Li7Ti10Ni10Al11 in P-4m2 was studied in r²SCAN, where its volume of the conventional unit cell (Z = 1) equals 506.2 Å³ and its volume per atom equals 13.32 Å³.
Within r²SCANh, STGS in P321 is found to have a volume of the conventional unit cell of 301.5 Å³ and a number of formula units Z of 1.
Within LDA, hexagonal boron nitride is found to have a volume of the conventional unit cell (Z = 2) of 34.63 Å³.
Pb3SSeTe in P3m1 was studied in LDA, where its volume of the conventional unit cell (Z = 1) equals 168.7 Å³.
W2MoSi6 in C222 was studied in PET-OMAD-S (machine-learned potential), where its volume of the conventional unit cell (Z = 2) equals 239.1 Å³.
FrRbK2OI2 in I4mm was studied in N12, where its volume of the conventional unit cell (14 atoms) equals 568.8 Å³.
FeNiSiO4 in Pnma was studied in PBE+U, where its volume of the conventional unit cell (28 atoms) equals 307.2 Å³.
Within HSE06, Sn4Si5Ge in Imm2 is found to have a volume of the conventional unit cell of 515.7 Å³, a number of formula units Z of 2 and a volume per atom of 25.78 Å³.
Within PBEsol, RbVSe2 in I-4m2 is found to have a volume of the conventional unit cell (8 atoms) of 219.1 Å³.
Sr2SnTiO6 in Pmm2 was studied in r²SCAN, where its volume of the conventional unit cell (10 atoms) equals 127.7 Å³.
Fe3Ir4Ga in P-3m1 was studied in r²SCAN, where its volume of the conventional unit cell equals 324.0 Å³, its number of formula units Z equals 3 and its volume per atom equals 13.50 Å³.
Within r²SCAN, B7P3As2Sb2 in R3m is found to have a volume of the conventional unit cell (hexagonal axes) of 590.5 Å³, a number of formula units Z of 3 and a volume per atom of 14.06 Å³.
Within r²SCAN, La2ScMg3 in P4/mmm is found to have a volume of the conventional unit cell (6 atoms) of 171.5 Å³.
α-CaAlF5 in C2/c was studied in PBE, where its volume of the conventional unit cell equals 381.1 Å³, its number of formula units Z equals 4 and its volume per atom equals 13.61 Å³.
Within PBE, HfPbO4 in P-4m2 is found to have a volume of the conventional unit cell of 74.81 Å³ and a number of formula units Z of 1.
Ca3CoIrO6 in R-3c was studied in r²SCAN, where its volume of the conventional unit cell (hexagonal axes, Z = 6) equals 787.4 Å³ and its volume per atom equals 11.93 Å³.
CuNb3O8 in P1 was studied in PBEsol, where its volume of the conventional unit cell (24 atoms) equals 327.4 Å³.
Within MACE-MPA-0+D3(BJ) (machine-learned potential), ordered Cd0.5Hg0.5Ge0.5Si0.5P2 in I-4 is found to have a volume of the conventional unit cell of 347.1 Å³ and a number of atoms in the cell of 16.
Within PBE, Ho2Au5 in C2/m is found to have a volume of the conventional unit cell of 286.0 Å³ and a number of atoms in the cell of 14.
zirconia in Pbcn was studied in r²SCAN, where its volume of the conventional unit cell (12 atoms) equals 149.5 Å³.
Within r²SCAN, CaPt3In2 in P6/mmm is found to have a volume of the conventional unit cell of 122.0 Å³ and a number of formula units Z of 1.
LiPS2 in Cc was studied in r²SCAN, where its volume of the conventional unit cell (16 atoms) equals 306.2 Å³.
Sr2In6Pb in P-3m1 was studied in r²SCAN+rVV10+SOC, where its volume of the conventional unit cell (Z = 1) equals 259.5 Å³ and its volume per atom equals 28.83 Å³.
Within PBE, Ag2ClBr in P3m1 is found to have a volume of the conventional unit cell of 355.6 Å³, a number of formula units Z of 3 and a volume per atom of 29.63 Å³.